| formula | symmetry | functional | result |
|---|---|---|---|
| orthorhombic Cu2Mg2AsP | Imma, No. 74 | DFT (PBEsol) | volume of the conventional unit cell (24 atoms) 372.6 Å³ |
| monoclinic ZnCd5S5Se | P2, No. 3 | Stillinger-Weber (force field) | volume of the conventional unit cell (Z = 1) 292.9 Å³; volume per atom 24.41 Å³ |
| orthorhombic tantalum niobium titanium silicide (TaNbTi6Si8) | Fmmm, No. 69 | DFT (PBE) | volume of the conventional unit cell (64 atoms) 962.5 Å³ |
| HfZrS2Se2 | Pm | PBE+D3(BJ) | volume of the conventional unit cell 137.9 Å³; number of formula units Z 1 |
| rhombohedral CGeSi8 | R3m, No. 160 | DFT (PBEsol) | volume of the conventional unit cell (hexagonal axes) 548.5 Å³; number of formula units Z 3 |
| tetragonal TiTaWCo9 intermetallic | P4mm, No. 99 | MACE-MPA-0 (machine-learned potential) | volume of the conventional unit cell (Z = 1) 142.7 Å³; volume per atom 11.89 Å³ |
| orthorhombic lanthanum yttrium ruthenium silicide (LaYRu6Si4) | Pmmm, No. 47 | DFT (PBEsol) | volume of the conventional unit cell 192.3 Å³; number of formula units Z 1 |
| half-Heusler FeNbSb | - | DFT (PBEsol) | volume of the conventional unit cell 204.1 Å³; number of atoms in the cell 12 |
| triclinic SnCd3Zn3Ge5As12 | P1, No. 1 | MACE-MPA-0 (machine-learned potential) | volume of the conventional unit cell (Z = 1) 609.6 Å³; volume per atom 25.40 Å³ |
| monoclinic Fe4ZnGa intermetallic | C2/m, No. 12 | DFT (PBEsol) | volume of the conventional unit cell (Z = 2) 140.5 Å³ |
| orthorhombic barium hafnium sulfide (Ba2HfS4) | Pbam, No. 55 | DFT (PBEsol) | volume of the conventional unit cell (Z = 2) 370.8 Å³ |
| tetragonal Be2Dy2GeO7 | P-421m, No. 113 | r2SCAN meta-GGA | volume of the conventional unit cell 260.4 Å³; number of formula units Z 2 |
| triclinic C4H6Cl10Si4 | P-1, No. 2 | rVV10 | volume of the conventional unit cell (Z = 1) 438.3 Å³ |
| trigonal In2NP | P3m1, No. 156 | DFT (PBE) | volume of the conventional unit cell 85.80 Å³; number of atoms in the cell 4 |
| SrPdTe | I41md | r2SCAN+rVV10 | volume of the conventional unit cell 321.4 Å³; number of formula units Z 4; volume per atom 26.78 Å³ |
| cubic mercury sulfide (Hg2S) | Pn-3m, No. 224 | optB88-vdW | volume of the conventional unit cell (Z = 2) 229.5 Å³ |
| monoclinic Sn3Si3C4Ge2 | Cm, No. 8 | MACE-MPA-0 (machine-learned potential) | volume of the conventional unit cell 401.6 Å³; number of formula units Z 2 |
| rhombohedral Li2CdSnGa2 intermetallic | R3m, No. 160 | DFT (PBE) | volume of the conventional unit cell (hexagonal axes, Z = 3) 397.5 Å³ |
| CuPt-ordered AlGaAs2 | R3m, No. 160 | DFT (PBEsol) | volume of the conventional unit cell (hexagonal axes) 279.3 Å³; number of formula units Z 3 |
| cubic BaPb3 intermetallic | Pm-3m, No. 221 | SCAN | volume of the conventional unit cell (Z = 1) 131.6 Å³ |
| rhombohedral Cs12O3Te2 | R-3m, No. 166 | r2SCAN+rVV10 | volume of the conventional unit cell (hexagonal axes) 2531 Å³; number of formula units Z 3; volume per atom 49.62 Å³ |
| In2Sc5TiAg4 | I4/mmm | DFT (PBEsol) | volume of the conventional unit cell (Z = 2) 473.6 Å³; volume per atom 19.73 Å³ |
| monoclinic tantalum niobium antimonide (TaNbSb2) | C2/m, No. 12 | r2SCAN+rVV10 | volume of the conventional unit cell 3083 Å³; number of atoms in the cell 144 |
| LaPdNiSb2 | P4/nmm | r2SCAN meta-GGA | volume of the conventional unit cell 214.2 Å³; number of atoms in the cell 10; volume per atom 21.42 Å³ |